DFT results

| Compound | Symmetry | Theory | Total magnetic moment [μB/formula unit] |
|---|---|---|---|
| tetragonal calcium metasilicate perovskite | No. 140 | HSE06 | 0.00 |